| compound | symmetry | theory | result |
|---|---|---|---|
| NiPdPt₂ | P4/mmm | EAM (force field) | cell volume 54.74 Å³; number of formula units Z 1; volume per atom 13.69 Å³ |
| LaP₂Ru₂ | I4/mmm | HISS | cell volume V (Z = 2) 172.5 Å³ |
| In₃La | Pm3̄m | PET-OMAD-S (machine-learned potential) | unit-cell volume (Z = 1) 103.9 Å³; volume per atom 25.98 Å³ |
| KO₆TaU | P4/nmm | DFT (r2SCAN) | unit cell volume (Z = 2) 269.8 Å³ |
| HfO₉Pb₃Ti₂ | Pmm2 | PW91 | cell volume (15 atoms) 204.9 Å³ |
| GaSiTe | C2/m | vdW-DF | volume of the conventional unit cell (Z = 4) 359.8 Å³ |
| Ca₂CeN₄Th | P2/m | DFT (r2SCAN) | unit cell volume 130.2 Å³; number of atoms in the cell 8 |
| F₄Na₂Zn | Fd3̄m | DFT (r2SCAN) | volume of the unit cell 725.8 Å³; number of atoms in the cell 56; volume per atom 12.96 Å³ |
| Cd3Hg3Se2Te4 | P3m1 | PET-MAD-S 1.6 (machine-learned potential) | volume of the unit cell 399.3 Å³; number of formula units Z 1 |
| BeTe | F-43m | r2SCAN+rVV10 | unit cell volume 179.3 Å³; number of atoms in the cell 8 |
| AsITe | P2₁/m | r2SCAN+D3(BJ) | unit cell volume 197.9 Å³; number of atoms in the cell 6; volume per atom 32.99 Å³ |
| ordered NiGe₀.₅Si₀.₅ | Pmc2₁ | DFT (PBEsol) | volume of the conventional unit cell (8 atoms) 99.75 Å³; volume per atom 12.47 Å³ |
| PbLuO2F | Pnma | DFT (r2SCAN) | unit cell volume 329.8 Å³; number of formula units Z 4 |
| cubic Laves phase Co₂Nb | - | BEEF-vdW | volume of the unit cell 308.4 Å³; number of formula units Z 8 |
| AlInO₃ | R32 | MACE-MPA-0 (machine-learned potential) | cell volume V (hexagonal axes, 30 atoms) 325.4 Å³ |
| NaO₅V₂ | Pmmn | revPBE+D3 | unit-cell volume (Z = 2) 192.6 Å³ |
| As₃LaLi₆ | P2/c | DFT (r2SCAN) | unit cell volume (40 atoms) 724.8 Å³ |
| F₈Hg₂Pb | I4̄2m | DFT (r2SCAN) | conventional cell volume 320.5 Å³; number of formula units Z 2; volume per atom 14.57 Å³ |
| Pt₄S₃Se₄Te | Cm | r2SCAN+D3(BJ) | unit cell volume 498.5 Å³; number of formula units Z 2; volume per atom 20.77 Å³ |
| Br₂ClCs₃ | Cmcm | SevenNet-l3i5 (machine-learned potential) | unit-cell volume 1158 Å³; number of atoms in the cell 24; volume per atom 48.27 Å³ |
| LaCdIn | P63mc | DFT (r2SCAN) | volume of the unit cell 168.7 Å³; number of atoms in the cell 6 |
| AlGaN2 | Pmn21 | DFT (PBEsol) | cell volume V 87.28 Å³; number of formula units Z 2 |
| InI | Cmcm | optB86b-vdW | unit cell volume 291.9 Å³; number of atoms in the cell 8 |
| Ag₃Nb₄ | P6/mmm | DFT (r2SCAN) | unit cell volume (7 atoms) 124.0 Å³ |
| aluminum arsenate (AlAsO₄) | I4̄ | CHGNet 0.3.0 (machine-learned potential) | unit cell volume 203.6 Å³; number of formula units Z 2 |
| CdS₂SeTeZn₃ | Pmm2 | DFT (r2SCAN) | cell volume (8 atoms) 191.0 Å³ |
| In(TeO3)F | P21/c | r2SCAN+rVV10 | cell volume V 333.6 Å³; number of formula units Z 4 |
| lutetium disilicide (LuSi₂) | Cmcm | DFT (r2SCAN) | unit-cell volume 221.9 Å³; number of formula units Z 4 |
| MoPbY | P4/nmm | DFT-LDA | unit-cell volume (Z = 2) 131.1 Å³ |
| Cu₂O₃Ta | P3̄1m | DFT (r2SCAN) | unit cell volume 160.4 Å³; number of formula units Z 2 |
| Al₄Mo | Cm | DFT (PBEsol) | volume of the conventional unit cell 474.0 Å³; number of atoms in the cell 30 |
| CoIr₃P₄Y₂ | P4̄m2 | DFT (r2SCAN) | unit-cell volume 158.0 Å³; number of atoms in the cell 10; volume per atom 15.80 Å³ |